Simulation summary

formula & space group & method & result \\
\hline
PbNi2SnO6 & R3 & r2SCAN+U & volume of the unit cell (hexagonal axes) 343.8 Å³; number of formula units Z 3 \\
orthorhombic Ti$_3$Si & Cmcm & PET-OMat-S (machine-learned potential) & cell volume V 249.6 Å³; number of formula units Z 4; volume per atom 15.60 Å³ \\
rhombohedral Pb$_4$ZnS$_5$ & R$\bar{3}$m & PET-MAD-S 1.6 (machine-learned potential) & conventional cell volume (hexagonal axes) 730.8 Å³; number of formula units Z 3 \\
Ba2HfVS6 & P-3m1 & PET-OMat-S (machine-learned potential) & unit cell volume (10 atoms) 240.8 Å³; volume per atom 24.08 Å³ \\
monoclinic Pb$_2$YSbO$_6$ & C2/c & DFT (r2SCAN) & unit cell volume 578.8 Å³; number of formula units Z 4; volume per atom 14.47 Å³ \\
trigonal Au$_3$InBi & P3m1 & DFT (PBEsol) & cell volume 112.1 Å³; number of atoms in the cell 5; volume per atom 22.41 Å³ \\
monoclinic Sc$_4$GaAlN$_6$ & C2/m & DFT (PBE) & unit-cell volume 256.5 Å³; number of atoms in the cell 24 \\
perovskite-type RbNbO$_3$ & Amm2 & SevenNet-l3i5 (machine-learned potential) & unit cell volume (10 atoms) 144.6 Å³; volume per atom 14.46 Å³ \\
tetragonal NbSiAs & P4/nmm & DFT (PBEsol) & volume of the unit cell (Z = 2) 95.10 Å³ \\
cubic Cu$_2$In & Fd$\bar{3}$m & r2SCAN+SOC & cell volume V (24 atoms) 351.0 Å³; volume per atom 14.63 Å³ \\
rhombohedral Ta$_7$V & R$\bar{3}$m & MS-B86bl & unit cell volume (hexagonal axes, 24 atoms) 414.0 Å³; volume per atom 17.25 Å³ \\
monoclinic Cu$_2$HgGeTe$_2$Se$_2$ & C2 & r2SCAN+rVV10 & conventional cell volume 406.9 Å³; number of atoms in the cell 16 \\
InGa3PBi3 & Amm2 & DFT (PBEsol) & unit cell volume 480.8 Å³; number of formula units Z 2 \\
monoclinic Na$_2$Pt$_2$Ge & C2/c & vdW-DF3-opt2 & conventional cell volume (Z = 4) 411.0 Å³ \\
rhombohedral ThGa$_2$C & R$\bar{3}$m & MACE-MPA-0 (machine-learned potential) & cell volume (hexagonal axes, 36 atoms) 681.4 Å³ \\
Al3NPAs & P3m1 & TM & unit cell volume (6 atoms) 104.3 Å³; volume per atom 17.38 Å³ \\
hexagonal YPdTl & P$\bar{6}$2m & DFT (r2SCAN) & volume of the conventional unit cell 199.5 Å³; number of atoms in the cell 9 \\
trigonal ordered BaCd$_{0.5}$Zn$_{0.5}$OS & P3m1 & SevenNet-0+D3(BJ) (machine-learned potential) & unit cell volume (8 atoms) 183.1 Å³; volume per atom 22.89 Å³ \\
hexagonal CrSi$_2$ & - & OFR2 & unit cell volume 104.2 Å³; number of formula units Z 3; volume per atom 11.58 Å³ \\
monoclinic ordered Al$_{0.5}$Ga$_{0.5}$TaO$_4$ & Cm & DFT (r2SCAN) & conventional cell volume 291.6 Å³; number of atoms in the cell 24; volume per atom 12.15 Å³ \\
tetragonal KLa$_2$TaO$_6$ & P4mm & MACE-MPA-0 (machine-learned potential) & conventional cell volume 156.6 Å³; number of formula units Z 1 \\
trigonal Cs$_2$Sc$_9$Te$_{12}$ & P$\bar{3}$1m & r2SCAN+rVV10 & cell volume V 725.2 Å³; number of atoms in the cell 23 \\
HgAu2Se2 & C2/c & r2SCAN+rVV10 & unit cell volume 516.4 Å³; number of atoms in the cell 20 \\
orthorhombic MnCr$_2$VO$_8$ & Cmmm & r2SCAN+U & cell volume (24 atoms) 229.0 Å³ \\
Sc2AsP & P4/mmm & DFT (PBEsol) & unit-cell volume 75.78 Å³; number of formula units Z 1; volume per atom 18.95 Å³ \\
orthorhombic Ba$_2$SmInSe$_5$ & Cmc2$_1$ & LAK & volume of the conventional unit cell 1157 Å³; number of formula units Z 4 \\
HfAg5 & P4/mmm & PET-OMat-S (machine-learned potential) & conventional cell volume (6 atoms) 110.5 Å³ \\
L12 FePd$_3$ & - & DFT (r2SCAN) & unit cell volume (Z = 1) 57.52 Å³ \\
rhombohedral ThTe$_2$ & R$\bar{3}$m & r2SCAN+rVV10 & volume of the conventional unit cell (hexagonal axes, 9 atoms) 364.9 Å³ \\
tetragonal ordered Si$_{0.5}$Ge$_{0.1}$Sn$_{0.4}$ & I$\bar{4}$m2 & DFT (r2SCAN) & cell volume V 520.2 Å³; number of atoms in the cell 20; volume per atom 26.01 Å³ \\
orthorhombic CoGaS & Pmn2$_1$ & DFT (PBEsol) & cell volume 82.94 Å³; number of formula units Z 2; volume per atom 13.82 Å³ \\
C14 ZrMn2 & P63/mmc & DFT (PBEsol) & volume of the unit cell (Z = 4) 165.5 Å³; volume per atom 13.79 Å³ \\